{"compound": "monoclinic LaTiO₃Br", "space_group": "No. 12", "method": "r2SCANh", "enthalpy of formation [eV/atom]": -3.33}
{"compound": "orthorhombic SrPdIn", "space_group": "No. 62", "method": "r²SCAN", "enthalpy of formation [eV/atom]": -0.72}